First-principles data

formula & space group & system & theory & result \\
\hline
NaMg2BiTe & P3m1 & temperature: 300 & Boltzmann equation in PET-MAD, on a structure that the potential relaxed and DFT didn't & average lattice thermal conductivity at 300 K from the Boltzmann transport equation with a machine-learned potential 1.70 W/(m·K); lattice thermal conductivity along the most conductive direction at 300 K from the Boltzmann transport equation with a machine-learned potential 2.12 W/(m·K); lattice contribution to the thermal conductivity at 300 K, minimized over direction (Boltzmann equation, ML interatomic potential) 0.86 W/(m·K); ratio of largest to smallest principal lattice thermal conductivity at 300 K from the phonon Boltzmann equation with a machine-learnt potential 2.46; directionally averaged lattice thermal conductivity κ$_{L}$ of the isotopically pure crystal at 300 K from the phonon BTE with an ML potential 1.72 W/(m·K); mean relative phonon linewidth at 300 K (BTE, machine-learning potential) 5.5 % \\
hexagonal AsLiSr & P$\bar{6}$m2, No. 187 & temperature: 300, grain: 50 & Boltzmann equation in PET-MAD, on a structure that the potential relaxed and DFT didn't & average lattice thermal conductivity at 300 K from the Boltzmann transport equation with a machine-learned potential 3.95 W/(m·K); lattice thermal conductivity along the most conductive direction at 300 K from the Boltzmann transport equation with a machine-learned potential 4.39 W/(m·K); lattice contribution to the thermal conductivity at 300 K, minimized over direction (Boltzmann equation, ML interatomic potential) 3.73 W/(m·K); ratio of largest to smallest principal lattice thermal conductivity at 300 K from the phonon Boltzmann equation with a machine-learnt potential 1.18; directionally averaged lattice thermal conductivity κ$_{L}$ of the isotopically pure crystal at 300 K from the phonon BTE with an ML potential 3.98 W/(m·K); mean relative phonon linewidth at 300 K (BTE, machine-learning potential) 1.4 % \\
monoclinic O$_{5}$Pb$_{2}$Te & C2/c, No. 15 & temperature: 300 & Boltzmann equation in PET-MAD, on a structure that the potential relaxed and DFT didn't & average lattice thermal conductivity at 300 K from the Boltzmann transport equation with a machine-learned potential 1.19 W/(m·K); lattice thermal conductivity along the most conductive direction at 300 K from the Boltzmann transport equation with a machine-learned potential 1.67 W/(m·K); lattice contribution to the thermal conductivity at 300 K, minimized over direction (Boltzmann equation, ML interatomic potential) 0.93 W/(m·K); ratio of largest to smallest principal lattice thermal conductivity at 300 K from the phonon Boltzmann equation with a machine-learnt potential 1.79; directionally averaged lattice thermal conductivity κ$_{L}$ of the isotopically pure crystal at 300 K from the phonon BTE with an ML potential 1.19 W/(m·K); mean relative phonon linewidth at 300 K (BTE, machine-learning potential) 5.8 % \\
orthorhombic Ga$_{2}$PbS$_{4}$ & Cccm, No. 66 & temperature: 300 & Boltzmann equation in PET-MAD, on a structure that the potential relaxed and DFT didn't & average lattice thermal conductivity at 300 K from the Boltzmann transport equation with a machine-learned potential 0.95 W/(m·K); lattice thermal conductivity along the most conductive direction at 300 K from the Boltzmann transport equation with a machine-learned potential 1.86 W/(m·K); lattice contribution to the thermal conductivity at 300 K, minimized over direction (Boltzmann equation, ML interatomic potential) 0.44 W/(m·K); ratio of largest to smallest principal lattice thermal conductivity at 300 K from the phonon Boltzmann equation with a machine-learnt potential 4.26; directionally averaged lattice thermal conductivity κ$_{L}$ of the isotopically pure crystal at 300 K from the phonon BTE with an ML potential 0.96 W/(m·K); mean relative phonon linewidth at 300 K (BTE, machine-learning potential) 5.7 % \\
ScSbO4 & P2/c & temperature: 300 & Boltzmann equation in PET-MAD, on a structure that the potential relaxed and DFT didn't & average lattice thermal conductivity at 300 K from the Boltzmann transport equation with a machine-learned potential 14.89 W/(m·K); lattice thermal conductivity along the most conductive direction at 300 K from the Boltzmann transport equation with a machine-learned potential 17.34 W/(m·K); lattice contribution to the thermal conductivity at 300 K, minimized over direction (Boltzmann equation, ML interatomic potential) 13.24 W/(m·K); ratio of largest to smallest principal lattice thermal conductivity at 300 K from the phonon Boltzmann equation with a machine-learnt potential 1.31; directionally averaged lattice thermal conductivity κ$_{L}$ of the isotopically pure crystal at 300 K from the phonon BTE with an ML potential 14.94 W/(m·K); mean relative phonon linewidth at 300 K (BTE, machine-learning potential) 1.1 % \\
Li3MgCd2As3 & I-4m2 & temperature: 300, grain: 50 & Boltzmann equation in PET-MAD (on a structure that the potential relaxed and DFT didn't) & average lattice thermal conductivity at 300 K from the Boltzmann transport equation with a machine-learned potential 3.50 W/(m·K); lattice thermal conductivity along the most conductive direction at 300 K from the Boltzmann transport equation with a machine-learned potential 4.00 W/(m·K); lattice contribution to the thermal conductivity at 300 K, minimized over direction (Boltzmann equation, ML interatomic potential) 2.30 W/(m·K); ratio of largest to smallest principal lattice thermal conductivity at 300 K from the phonon Boltzmann equation with a machine-learnt potential 1.75; directionally averaged lattice thermal conductivity κ$_{L}$ of the isotopically pure crystal at 300 K from the phonon BTE with an ML potential 3.50 W/(m·K); mean relative phonon linewidth at 300 K (BTE, machine-learning potential) 2.0 % \\
tetragonal Ag$_{2}$BeO$_{4}$Si & I$\bar{4}$, No. 82 & temperature: 300 & Boltzmann equation in PET-MAD, on a structure that the potential relaxed and DFT didn't & average lattice thermal conductivity at 300 K from the Boltzmann transport equation with a machine-learned potential 2.66 W/(m·K); lattice thermal conductivity along the most conductive direction at 300 K from the Boltzmann transport equation with a machine-learned potential 2.83 W/(m·K); lattice contribution to the thermal conductivity at 300 K, minimized over direction (Boltzmann equation, ML interatomic potential) 2.33 W/(m·K); ratio of largest to smallest principal lattice thermal conductivity at 300 K from the phonon Boltzmann equation with a machine-learnt potential 1.21; directionally averaged lattice thermal conductivity κ$_{L}$ of the isotopically pure crystal at 300 K from the phonon BTE with an ML potential 2.67 W/(m·K); mean relative phonon linewidth at 300 K (BTE, machine-learning potential) 4.0 % \\
tetragonal K$_{4}$O$_{5}$U & P4/n, No. 85 & temperature: 300 & Boltzmann equation in PET-OMat, on a structure that the potential relaxed and DFT didn't & average lattice thermal conductivity at 300 K from the Boltzmann transport equation with a machine-learned potential 2.28 W/(m·K); lattice thermal conductivity along the most conductive direction at 300 K from the Boltzmann transport equation with a machine-learned potential 2.43 W/(m·K); lattice contribution to the thermal conductivity at 300 K, minimized over direction (Boltzmann equation, ML interatomic potential) 1.99 W/(m·K); ratio of largest to smallest principal lattice thermal conductivity at 300 K from the phonon Boltzmann equation with a machine-learnt potential 1.22; directionally averaged lattice thermal conductivity κ$_{L}$ of the isotopically pure crystal at 300 K from the phonon BTE with an ML potential 2.28 W/(m·K); mean relative phonon linewidth at 300 K (BTE, machine-learning potential) 5.2 % \\
tetragonal NiP$_{4}$Si$_{5}$ & I$\bar{4}$, No. 82 & temperature: 300 & Boltzmann equation in PET-MAD, on a structure that the potential relaxed and DFT didn't & average lattice thermal conductivity at 300 K from the Boltzmann transport equation with a machine-learned potential 27.96 W/(m·K); lattice thermal conductivity along the most conductive direction at 300 K from the Boltzmann transport equation with a machine-learned potential 28.18 W/(m·K); lattice contribution to the thermal conductivity at 300 K, minimized over direction (Boltzmann equation, ML interatomic potential) 27.5 W/(m·K); ratio of largest to smallest principal lattice thermal conductivity at 300 K from the phonon Boltzmann equation with a machine-learnt potential 1.02; directionally averaged lattice thermal conductivity κ$_{L}$ of the isotopically pure crystal at 300 K from the phonon BTE with an ML potential 28.68 W/(m·K); mean relative phonon linewidth at 300 K (BTE, machine-learning potential) 0.5 % \\
orthorhombic As$_{6}$AuBiP$_{8}$ & Pnma, No. 62 & temperature: 300 & Boltzmann equation in PET-MAD, on a structure that the potential relaxed and DFT didn't & average lattice thermal conductivity at 300 K from the Boltzmann transport equation with a machine-learned potential 0.49 W/(m·K); directionally averaged lattice thermal conductivity κ$_{L}$ of the isotopically pure crystal at 300 K from the phonon BTE with an ML potential 0.49 W/(m·K); mean relative phonon linewidth at 300 K (BTE, machine-learning potential) 5.2 %; 4ph share of the total scattering rate of heat-carrying phonons at 300 K (phonon BTE with an ML potential) 10 %; phonon mean free path at 50% cumulative lattice thermal conductivity at 300 K (BTE, machine-learning potential) 3.2 nm \\
Al2CrO6 & R3m & temperature: 300 & Boltzmann equation in PET-OMat, on a structure that the potential relaxed and DFT didn't & average lattice thermal conductivity at 300 K from the Boltzmann transport equation with a machine-learned potential 8.06 W/(m·K); lattice thermal conductivity along the most conductive direction at 300 K from the Boltzmann transport equation with a machine-learned potential 8.06 W/(m·K); lattice contribution to the thermal conductivity at 300 K, minimized over direction (Boltzmann equation, ML interatomic potential) 8.05 W/(m·K); ratio of largest to smallest principal lattice thermal conductivity at 300 K from the phonon Boltzmann equation with a machine-learnt potential 1.00; directionally averaged lattice thermal conductivity κ$_{L}$ of the isotopically pure crystal at 300 K from the phonon BTE with an ML potential 8.08 W/(m·K); mean relative phonon linewidth at 300 K (BTE, machine-learning potential) 1.3 % \\
monoclinic N$_{3}$SiYZn & Cc, No. 9 & temperature: 300 & Boltzmann equation in PET-MAD, on a structure that the potential relaxed and DFT didn't & average lattice thermal conductivity at 300 K from the Boltzmann transport equation with a machine-learned potential 8.32 W/(m·K); lattice thermal conductivity along the most conductive direction at 300 K from the Boltzmann transport equation with a machine-learned potential 10.87 W/(m·K); lattice contribution to the thermal conductivity at 300 K, minimized over direction (Boltzmann equation, ML interatomic potential) 6.02 W/(m·K); ratio of largest to smallest principal lattice thermal conductivity at 300 K from the phonon Boltzmann equation with a machine-learnt potential 1.80; directionally averaged lattice thermal conductivity κ$_{L}$ of the isotopically pure crystal at 300 K from the phonon BTE with an ML potential 8.42 W/(m·K); mean relative phonon linewidth at 300 K (BTE, machine-learning potential) 1.4 % \\